Crystal, Symmetry, Case, Theory, Result
NaAgIn2S2Te2, C2, -, HSE, lowest zone-centre optic mode frequency (negative when imaginary) 35.84 1/cm
Ba2FeNi2N2(001) surface, Cmce, "outermost layer a half-occupied layer of Fe, subsurface Ba", r²SCAN, E_surf 0.9 J m-2